## Ba2GeSbTe5 (space group Cmc21)
r²SCAN+rVV10 results
formation energy relative to the convex hull: 26 meV per atom
cohesive energy: 3.64 eV per atom
electronic density of states at the Fermi level N(EF): 0.08 per eV per atom
Sommerfeld parameter γ from the bare DOS at EF: 1.80 mJ/(mol K²)
density: 5.75 g/cm3
ΔHf (incl. SOC): -0.989 eV per atom

## HfNNiO (space group P21/m)
r²SCAN results
formation energy relative to the convex hull: 504 meV per atom
cohesive energy: 6.15 eV per atom
electronic density of states at the Fermi level N(EF): 0.25 per eV per atom
Sommerfeld parameter γ from the bare DOS at EF: 2.32 mJ/(mol K²)
density: 10.59 g/cm3
ΔHf (incl. SOC): -1.486 eV per atom

## NiPt6Sc (space group P4/mmm)
r²SCAN results
formation energy relative to the convex hull: 21 meV per atom
cohesive energy: 5.94 eV per atom
electronic density of states at the Fermi level N(EF): 0.94 per eV per atom
Sommerfeld parameter γ from the bare DOS at EF: 17.68 mJ/(mol K²)
density: 17.53 g/cm3
ΔHf (incl. SOC): -0.565 eV per atom

## Ca2Cu2Ni15 (space group R-3m)
r²SCAN results
formation energy relative to the convex hull: 19 meV per atom
cohesive energy: 4.34 eV per atom
electronic density of states at the Fermi level N(EF): 0.97 per eV per atom
Sommerfeld parameter γ from the bare DOS at EF: 43.5 mJ/(mol K²)
density: 7.65 g/cm3

## AsCrNi5 (space group P4/mmm)
r²SCAN results
formation energy relative to the convex hull: 82 meV per atom
cohesive energy: 4.29 eV per atom
electronic density of states at the Fermi level N(EF): 0.97 per eV per atom
Sommerfeld parameter γ from the bare DOS at EF: 15.96 mJ/(mol K²)
density: 8.33 g/cm3

## AuLa5Te4 (space group I4/m)
r²SCAN+rVV10 results
formation energy relative to the convex hull: 8 meV per atom
cohesive energy: 5.14 eV per atom
electronic density of states at the Fermi level N(EF): 0.41 per eV per atom
Sommerfeld parameter γ from the bare DOS at EF: 9.7 mJ/(mol K²)
density: 7.04 g/cm3
ΔHf (incl. SOC): -1.642 eV per atom

## La2Pt6Sb (space group C2/m)
r²SCAN results
formation energy relative to the convex hull: 48 meV per atom
cohesive energy: 5.89 eV per atom
electronic density of states at the Fermi level N(EF): 0.39 per eV per atom
Sommerfeld parameter γ from the bare DOS at EF: 8.28 mJ/(mol K²)
density: 14.41 g/cm3
ΔHf (incl. SOC): -0.909 eV per atom

## Ga4In3Zn2 (space group P-1)
r²SCAN results
formation energy relative to the convex hull: 85 meV per atom
cohesive energy: 2.31 eV per atom
electronic density of states at the Fermi level N(EF): 0.33 per eV per atom
Sommerfeld parameter γ from the bare DOS at EF: 7.02 mJ/(mol K²)
density: 6.49 g/cm3

## CoMnN2 (space group R3m)
r²SCAN results
formation energy relative to the convex hull: 103 meV per atom
cohesive energy: 4.58 eV per atom
electronic density of states at the Fermi level N(EF): 0.31 per eV per atom
Sommerfeld parameter γ from the bare DOS at EF: 2.88 mJ/(mol K²)
density: 5.75 g/cm3

## AgCu2GaSe4 (space group Pmn21)
r²SCAN results
formation energy relative to the convex hull: 44 meV per atom
cohesive energy: 3.28 eV per atom
electronic density of states at the Fermi level N(EF): 0.74 per eV per atom
Sommerfeld parameter γ from the bare DOS at EF: 14.00 mJ/(mol K²)
density: 5.76 g/cm3

## AuScZn (space group P-62m)
r²SCAN results
formation energy relative to the convex hull: 0.0 meV per atom
cohesive energy: 3.65 eV per atom
electronic density of states at the Fermi level N(EF): 0.78 per eV per atom
Sommerfeld parameter γ from the bare DOS at EF: 5.55 mJ/(mol K²)
density: 9.42 g/cm3
ΔHf (incl. SOC): -0.712 eV per atom

## Sc3Co7Al2 (space group R-3m)
r²SCAN results
formation energy relative to the convex hull: 51 meV per atom
cohesive energy: 4.68 eV per atom
electronic density of states at the Fermi level N(EF): 0.71 per eV per atom
Sommerfeld parameter γ from the bare DOS at EF: 20.0 mJ/(mol K²)
density: 6.03 g/cm3